Simulation summary

crystal  space group  system  method  result
TaPd  P4/mmm  -  DFT-HSE06  lowest optical phonon at the zone centre (negative if imaginary) 124.7 cm⁻¹
Ni7Al  I4/mmm  +1.5% biaxial strain in the (100) plane, other dimensions held  PET-OMat-S (machine-learned potential)  lowest optical phonon at the zone centre (negative if imaginary) 137.9 cm⁻¹
Ba2BiTaO6  C2/m  +2% biaxial strain in the (100) plane  DFT-r2SCAN  lowest optical phonon at the zone centre (negative if imaginary) -67.11 cm⁻¹; mean electronic relative permittivity 5.159; long-wavelength refractive index (mean over directions) 2.271
CrC2  P6/mmm  on the lattice of CrB2  MACE-MPA-0 (machine-learned potential)  lowest optical phonon at the zone centre (negative if imaginary) -266.6 cm⁻¹